DFT results

With r²SCAN+SOC, we obtain for Y2ZnS4 [Fd-3m] (remark: The undoped crystal's own electrons and holes change the coefficient by 10 μV/K or more up to 10¹⁸ per cm³ at 900 K, and the second set's often at heavier doping and lower temperature too. Those values hang on the gap, and on giving electrons and holes the same relaxation time. r2SCAN usually makes a gap too narrow. HSE06 gives these bands a gap of 1.61 eV) a undoped Seebeck coefficient with scattering by density of states (600 K) of -889 μV/K and a undoped Seebeck coefficient with scattering by density of states (900 K) of -598 μV/K. With HSE06+SOC, we obtain for HgAsP [R3m] a undoped Seebeck coefficient with scattering by density of states (600 K) of -474 μV/K and a undoped Seebeck coefficient with scattering by density of states (900 K) of -271 μV/K. With r²SCAN+U+SOC, we obtain for Ni2Sc2O7 [Fd-3m] (remark: The undoped crystal's own electrons and holes change the coefficient by 10 μV/K or more up to 10¹⁹ per cm³ at 900 K, and the second set's often at heavier doping and lower temperature too. Those values hang on the gap, and on giving electrons and holes the same relaxation time. HSE06 gives these bands a gap of 1.99 eV) a undoped Seebeck coefficient with scattering by density of states (600 K) of -725 μV/K and a undoped Seebeck coefficient with scattering by density of states (900 K) of -501 μV/K. With HSE06+SOC, we obtain for BaAl<sub>2</sub>As<sub>2</sub> [P2<sub>1</sub>/c] a undoped Seebeck coefficient with scattering by density of states (900 K) of -339 μV/K. With r²SCAN+SOC, we obtain for KLi<sub>2</sub>As [Pmmn] a undoped Seebeck coefficient with scattering by density of states (600 K) of -938 μV/K and a undoped Seebeck coefficient with scattering by density of states (900 K) of -640 μV/K. With HSE06+SOC, we obtain for RhAsP [P2<sub>1</sub>/c] a undoped Seebeck coefficient with scattering by density of states (600 K) of 744 μV/K and a undoped Seebeck coefficient with scattering by density of states (900 K) of 495 μV/K. With HSE06+SOC, we obtain for Ba<sub>2</sub>Ca<sub>2</sub>BiSbO [I4mm] a undoped Seebeck coefficient with scattering by density of states (300 K) of -226 μV/K, a undoped Seebeck coefficient with scattering by density of states (600 K) of -136 μV/K and a undoped Seebeck coefficient with scattering by density of states (900 K) of -89 μV/K. With HSE06+SOC, we obtain for KInTe2 [I4/mcm] a undoped Seebeck coefficient with scattering by density of states (900 K) of -841 μV/K. Calculations on bulk Janus 2H-molybdenum sulfide selenide with HSE06+SOC yield a undoped Seebeck coefficient with scattering by density of states (900 K) of 583 μV/K. Calculations on Zn2TeSe [R3m] with HSE06+SOC yield a undoped Seebeck coefficient with scattering by density of states (600 K) of -954 μV/K and a undoped Seebeck coefficient with scattering by density of states (900 K) of -672 μV/K. With r²SCAN+SOC, we obtain for BaAgAuSiTe<sub>4</sub> [C2] (remark: The undoped crystal's own electrons and holes change the coefficient by 10 μV/K or more up to 10¹⁸ per cm³ at 300 K, up to 10¹⁹ at 600 K and up to 10¹⁹ at 900 K, and the second set's often at heavier doping and lower temperature too. Those values hang on the gap, and on giving electrons and holes the same relaxation time. r2SCAN usually makes a gap too narrow. HSE06 gives these bands a gap of 0.44 eV) a undoped Seebeck coefficient with scattering by density of states (300 K) of -121 μV/K, a undoped Seebeck coefficient with scattering by density of states (600 K) of 19 μV/K and a undoped Seebeck coefficient with scattering by density of states (900 K) of 39 μV/K. Calculations on Ba<sub>2</sub>Ag<sub>2</sub>AsP [P-6m2] with HSE06+SOC yield a undoped Seebeck coefficient with scattering by density of states (600 K) of 606 μV/K and a undoped Seebeck coefficient with scattering by density of states (900 K) of 413 μV/K. With r²SCAN+SOC, we obtain for Ba<sub>2</sub>Ca<sub>2</sub>As<sub>2</sub>O [I4/mmm] (remark: The undoped crystal's own electrons and holes change the coefficient by 10 μV/K or more up to 10¹⁸ per cm³ at 900 K, and the second set's often at heavier doping and lower temperature too. Those values hang on the gap, and on giving electrons and holes the same relaxation time. r2SCAN usually makes a gap too narrow. HSE06 gives these bands a gap of 0.97 eV) a undoped Seebeck coefficient with scattering by density of states (600 K) of -225 μV/K and a undoped Seebeck coefficient with scattering by density of states (900 K) of -203 μV/K. With r²SCAN+SOC, we obtain for hexagonal sodium bismuthide [P6<sub>3</sub>/mmc] (remark: The undoped crystal's own electrons and holes change the coefficient by 10 μV/K or more up to 10¹⁹ per cm³ at 300 K, up to 10²⁰ at 600 K and up to 10²⁰ at 900 K, and the second set's often at heavier doping and lower temperature too. Those values, of which some even have their sign reversed, hang on the gap, and on giving electrons and holes the same relaxation time. r2SCAN can close a real gap) a undoped Seebeck coefficient with scattering by density of states (300 K) of -81 μV/K, a undoped Seebeck coefficient with scattering by density of states (600 K) of -57 μV/K and a undoped Seebeck coefficient with scattering by density of states (900 K) of -50 μV/K. With r²SCAN+SOC, we obtain for BaPd2As2 [P4/mmm] (remark: The undoped crystal's own electrons and holes change the coefficient by 10 μV/K or more up to 10²¹ per cm³ at 300 K, up to 10²¹ at 600 K and up to 10²¹ at 900 K, and the second set's often at heavier doping and lower temperature too. Those values, of which some even have their sign reversed, hang on the overlap, and on giving electrons and holes the same relaxation time. r2SCAN can close a real gap) a undoped Seebeck coefficient with scattering by density of states (300 K) of -23 μV/K, a undoped Seebeck coefficient with scattering by density of states (600 K) of -37 μV/K and a undoped Seebeck coefficient with scattering by density of states (900 K) of -45 μV/K. With r²SCAN+SOC, we obtain for open-framework silicon (Si24) [Cmcm] (remark: The undoped crystal's own electrons and holes change the coefficient by 10 μV/K or more up to 10¹⁹ per cm³ at 900 K, and the second set's often at heavier doping and lower temperature too. Those values hang on the gap, and on giving electrons and holes the same relaxation time. r2SCAN usually makes a gap too narrow. HSE06 gives these bands a gap of 1.03 eV) a undoped Seebeck coefficient with scattering by density of states (600 K) of 379 μV/K and a undoped Seebeck coefficient with scattering by density of states (900 K) of 244 μV/K.